| Compound | Symmetry | Method | Result |
|---|---|---|---|
| ErThAl₄ | P6/mmm, No. 191 | r2SCAN | volume of the conventional unit cell 129.2 Å³; number of formula units Z 1 |
| InAl₃N₃As | P3m1, No. 156 | PET-MAD-S 1.6 (machine-learned potential) | volume of the conventional unit cell 113.2 Å³; number of formula units Z 1 |
| Co₂TaAl | Fm3̄m, No. 225 | r2SCAN | volume of the conventional unit cell 207.5 Å³; number of atoms in the cell 16 |
| AuAgIn₂ | P3m1, No. 156 | MACE-MPA-0 (machine-learned potential) | volume of the conventional unit cell (4 atoms) 89.35 Å³; volume per atom 22.34 Å³ |
| NbTaSi2 | Immm | PBE | volume of the conventional unit cell 126.8 Å³; number of formula units Z 2 |
| CdGa₂Se₄ | Aem2, No. 39 | PBE | volume of the conventional unit cell (Z = 4) 759.0 Å³ |
| LiAg₂PS₄ | I4̄2m, No. 121 | PBEsol | volume of the conventional unit cell 329.7 Å³; number of formula units Z 2 |
| ScB12 | Fm-3m | LDA | volume of the conventional unit cell (Z = 4) 391.2 Å³; volume per atom 7.522 Å³ |